Calculated properties

Formula & Space group & Theory & Conventional cell volume [Å³] & Number of formula units Z \\
\hline
PrY7Pd40Sn8 & I4/mmm & r²SCAN & 2024 & 2 \\